Simulation summary

Cu₃S₂Te₂V (Cmm2) was studied in r2SCAN, where its pressure coefficient of the band gap dE_g/dP equals -7.4 meV/GPa, its calculated slope of Eg versus the natural logarithm of volume equals 0.30 eV, its calculated dE_g^dir/d ln V equals -0.12 eV and its bulk modulus B equals 40.7 GPa.
As₂Ba₅O₂ (Ima2) was studied in r²SCAN+rVV10, where its pressure coefficient of the band gap dE_g/dP equals 38.4 meV/GPa, its calculated slope of Eg versus the natural logarithm of volume equals -1.65 eV, its calculated dE_g^dir/d ln V equals -1.63 eV and its bulk modulus B equals 43.0 GPa.